First-principles data

crystal, symmetry, functional, smallest principal electron effective mass [m_e], electron effective mass along the heaviest direction [m_e], density-of-states mass of conduction electrons [m_e], effective density of states at the conduction band edge at room temperature [cm^-3], effective mass (holes) [m_e], hole effective mass along the lightest direction [m_e]
ordered HgSe₀.₂₅S₀.₇₅, "Pmn2₁, orthorhombic", HSE06 with spin–orbit coupling, 0.047, 0.048, 0.041, 2.1e+17, 1.1, 0.95